{"compound": "hexagonal VN (vanadium nitride)", "space_group": "P63/mmc, hexagonal", "method": "r2SCAN meta-GGA", "density [g/cm^3]": 6.38, "E_compound − E_competing phases [meV/atom]": 101, "cohesive energy (E_coh) [eV per atom]": 5.98, "density of states at the Fermi level [per eV per atom]": 0.31, "lab value": "VN (cubic, Fm-3m): density 6.11 g/cm³; VN (rock-salt, Fm-3m): cohesive energy 6.25 eV per atom"}
{"compound": "CsPbPuS3", "space_group": "P21/m", "method": "r2SCAN+rVV10", "μ_0M_s [T]": 0.32}
{"compound": "Cr3Ir5", "space_group": "Amm2", "method": "r2SCAN meta-GGA", "shear modulus of elasticity [GPa]": 162, "modulus of elasticity in tension [GPa]": 402}
{"compound": "orthorhombic GeS2 (germanium disulfide)", "space_group": "Cmmm, orthorhombic", "method": "r2SCAN+rVV10", "density [g/cm^3]": 3.19, "E_compound − E_competing phases [meV/atom]": 37, "cohesive energy (E_coh) [eV per atom]": 3.77, "lab value": "GeS2 (phase not stated): density 2.94 g/cm³ (287 K), cohesive energy 3.63 eV per atom (heats of formation)"}